First-principles data

CeAu2In [Fm-3m], (211) surface; GGA-PBEsol; surface energy: 1.13 J/m2
(2 1 0) VNiGe surface [#62], top layer Ge, then V; r²SCAN; surface energy: 1.80 J/m2
(1 0 1) GdCd7Zn8AsTe7Se8 surface [#8]; r2SCAN+rVV10; surface energy: 0.47 J/m2
CoRhSi [Pnma], (112) surface; r²SCAN; surface energy: 2.06 J/m2
Ti2BN [P63/mmc], (10-12) surface; r²SCAN; surface energy: 2.60 J/m2
(2 0 -1) Ba2MgB2S6 surface [#12], top layer S, then B; r²SCAN; surface energy: 0.48 J/m2
(1 3 -1) Pb2AcIClF5 surface [#5]; r2SCAN+rVV10; surface energy: 0.53 J/m2
VMo3N4 [P63mc], (10-10) surface; r²SCAN; surface energy: 2.24 J/m2
(0 1 1) Mg15SnTe8S8 surface [#5]; r²SCAN; surface energy: 0.43 J/m2
(2 1 0) MoCoB surface [#62], top layer B, then Mo; r²SCAN; surface energy: 3.26 J/m2
(0 0 1) Mn3Ga2 surface [#139]; r²SCAN; surface energy: 1.69 J/m2
Mg3Au2Zn [Cmmm], (151) surface; r²SCAN; surface energy: 0.91 J/m2
(11-20) Ti4CrAlN2 surface [#187], t_film = 5.9 Å; r²SCAN (remark: doubtful); surface energy: 2.13 J/m2
(10-11) Ca3GeTe4 surface [#160]; r2SCAN+rVV10; surface energy: 0.43 J/m2
(1 0 0) CuInS2 surface [#62], t_film = 6.4 Å; PET-OMAD-S (machine-learned potential); surface energy: 0.37 J/m2
(01-15) NaBiAlOsO6 surface [#146]; r²SCAN (remark: may be polar); surface energy: 1.01 J/m2
(0 1 0) La2ScRhO6 surface [#14], top layer 2 O, then La; r²SCAN; surface energy: 1.46 J/m2
SiO2 [P61], (11-21) surface; r²SCAN (remark: may be polar); surface energy: 1.77 J/m2; vs experiment: SiO2 (amorphous, fused silica): mean surface energy 0.3 J/m² (approximate, solid-vapour)
(21-30) TbNiAl surface [#189], ISPIN = 1; r²SCAN; surface energy: 1.52 J/m2
(0001) 3R-TaS2 surface; r2SCAN+rVV10; surface energy: 0.19 J/m2
(1 1 0) ZnBeS2 surface [#122]; r2SCAN+rVV10; surface energy: 0.76 J/m2
(0 3 1) Sc3CoGa5 surface [#38]; r²SCAN; surface energy: 1.49 J/m2
MgSnN2 [Pna21], (100) surface; r²SCAN; surface energy: 1.78 J/m2
LaRhNiSnAs [P4/nmm], (100) surface, 6.4 Å film; LDA (remark: doubtful: it includes the strain energy of another functional's geometry); surface energy: 1.30 J/m2
Na3(CN2)(N3) [#221], (2 1 1) slab; r²SCAN (remark: perhaps lowered by a distortion); surface energy: 1.48 J/m2
(1 1 8) Ta3Pd7Au2 surface [#139]; r²SCAN; surface energy: 1.99 J/m2
YCrO4F [C2/m], (110) surface, ending in F over O; r²SCAN; surface energy: 0.62 J/m2
(0001) gamma-GaSe surface; r2SCAN+rVV10; surface energy: 0.13 J/m2
(1 0 1) HfTa4Nb5 surface [#123], t_film = 12.9 Å; GGA-PBEsol; surface energy: 2.52 J/m2
(1 0 2) Pd4Se surface [#114]; r2SCAN+rVV10; surface energy: 1.42 J/m2
(0 1 2) TcRu3 surface [#59]; r²SCAN; surface energy: 3.19 J/m2
Ta5Ge3 [I4/mcm], (101) surface; r²SCAN; surface energy: 2.34 J/m2